DFT results

| crystal | symmetry | functional | result |
|---|---|---|---|
| Ba2SrTeO6 | Fm-3m | r2SCAN | Ba-site V_zz 0.00 ×10²¹ V/m²; Sr-site V_zz 0.00 ×10²¹ V/m²; Te-site V_zz 0.00 ×10²¹ V/m²; O-site V_zz 8.83 ×10²¹ V/m²; EFG asymmetry (O) 0.00; O quadrupolar coupling magnitude 5.47 MHz |
| Y₂RhPd₃Ge₄ | P4̄m2 | r2SCAN | Y-site V_zz 2.73 ×10²¹ V/m²; EFG asymmetry (Y) 0.14; Rh-site V_zz -2.65 ×10²¹ V/m²; EFG asymmetry (Rh) 0.00 |
| Nd₆Mg₂₃C | Fm3̄m | r2SCAN | C-site V_zz 0.00 ×10²¹ V/m² |
| Ta₃Rh | P4/mmm | r2SCAN | Rh-site V_zz -9.92 ×10²¹ V/m²; EFG asymmetry (Rh) 0.00 |
| ZrRhCu2 | I-4m2 | r2SCAN | Zr-site V_zz -2.88 ×10²¹ V/m²; EFG asymmetry (Zr) 0.00; Zr quadrupolar coupling magnitude 12.3 MHz; highest pure quadrupole resonance frequency of zirconium 3.68 MHz; Rh-site V_zz 1.07 ×10²¹ V/m²; EFG asymmetry (Rh) 0.00 |
| CsRb₂SbCl₆ | R3 | r2SCAN+rVV10 | Cs-site V_zz 3.81 ×10²¹ V/m²; EFG asymmetry (Cs) 0.00; Cs quadrupolar coupling magnitude 0.316 MHz; highest pure quadrupole resonance frequency of cesium 0.068 MHz; Sb-site V_zz -1.73 ×10²¹ V/m²; EFG asymmetry (Sb) 0.00 |
| Na₂LaYF₈ | I4̄m2 | r2SCAN | La-site V_zz -3.47 ×10²¹ V/m²; EFG asymmetry (La) 0.00; La quadrupolar coupling magnitude 17.3 MHz; highest pure quadrupole resonance frequency of lanthanum 3.71 MHz; Y-site V_zz -0.27 ×10²¹ V/m²; EFG asymmetry (Y) 0.00 |
| Y₆AgS₄ | Cmcm | r2SCAN | Ag-site V_zz -7.71 ×10²¹ V/m²; EFG asymmetry (Ag) 0.42 |
| SrPt₂InSn | P4/nmm | r2SCAN | Sr-site V_zz 1.59 ×10²¹ V/m²; EFG asymmetry (Sr) 0.00; Sr quadrupolar coupling magnitude 11.7 MHz; highest pure quadrupole resonance frequency of strontium 1.95 MHz; In-site V_zz -1.97 ×10²¹ V/m²; EFG asymmetry (In) 0.00 |
| Li₆Sn₂O₇ | P1̄ | r2SCAN | Sn-site V_zz 6.42 ×10²¹ V/m²; EFG asymmetry (Sn) 0.91 |
| Ni2CoGa | C2/m | r2SCAN | Co-site V_zz -3.06 ×10²¹ V/m²; EFG asymmetry (Co) 0.44; Co quadrupolar coupling magnitude 31.1 MHz; highest pure quadrupole resonance frequency of cobalt 6.52 MHz; Ga-site V_zz -1.32 ×10²¹ V/m²; EFG asymmetry (Ga) 0.05 |
| FeZrTe2 | Pmna | r2SCAN+rVV10 | Fe-site V_zz -6.17 ×10²¹ V/m²; EFG asymmetry (Fe) 0.20; Zr-site V_zz 7.08 ×10²¹ V/m²; EFG asymmetry (Zr) 0.77; Zr quadrupolar coupling magnitude 30.1 MHz; highest pure quadrupole resonance frequency of zirconium 8.28 MHz |
| Ta₄Mo₃Cr | P4/mmm | r2SCAN | Cr-site V_zz -1.21 ×10²¹ V/m²; EFG asymmetry (Cr) 0.00; Cr quadrupolar coupling magnitude 4.37 MHz; highest pure quadrupole resonance frequency of chromium 2.19 MHz |
| Fe₂RhPd₂ | C2/m | r2SCAN | Fe-site V_zz -2.38 ×10²¹ V/m²; EFG asymmetry (Fe) 0.66; Rh-site V_zz -3.59 ×10²¹ V/m²; EFG asymmetry (Rh) 0.46; Pd-site V_zz -1.73 ×10²¹ V/m²; EFG asymmetry (Pd) 0.51 |
| SrInGa₂ | Pnma | r2SCAN | Sr-site V_zz -0.25 ×10²¹ V/m²; EFG asymmetry (Sr) 0.14; Sr quadrupolar coupling magnitude 1.82 MHz; highest pure quadrupole resonance frequency of strontium 0.303 MHz; In-site V_zz 4.49 ×10²¹ V/m²; EFG asymmetry (In) 0.91 |
| Sr3LaMn2W2O12 | P1 | r2SCAN+U | La-site V_zz -11.4 ×10²¹ V/m²; EFG asymmetry (La) 0.68; La quadrupolar coupling magnitude 57.0 MHz; highest pure quadrupole resonance frequency of lanthanum 11.6 MHz |